AlBiS2 (space group P2/c) by r²SCAN → conventional cell volume (8 atoms) 176.3 Å³, volume per atom 22.03 Å³
VMnPd2 (space group I4/mmm) by r²SCAN → conventional cell volume 116.2 Å³, number of formula units Z 2
SrFe2ZrO6 (space group P4/mmm) by LDA → conventional cell volume (Z = 1) 98.62 Å³
Sc2PdAu3 (space group P4mm) by HSE06 → conventional cell volume (6 atoms) 108.1 Å³, volume per atom 18.01 Å³
SrCaLa2Pd4As4 (space group C2/m) by PET-OMat-S (machine-learned potential) → conventional cell volume 550.8 Å³, number of formula units Z 2
AlGa3Sb2Bi2 (space group Fmm2) by GGA-PBEsol → conventional cell volume (32 atoms) 966.8 Å³
Pd2Ge (space group Pnma) by GGA-PBEsol → conventional cell volume 178.4 Å³, number of atoms in the cell 12
C15H14INO (space group P21) by r²SCAN+rVV10 → conventional cell volume 626.6 Å³, number of formula units Z 2, volume per atom 9.790 Å³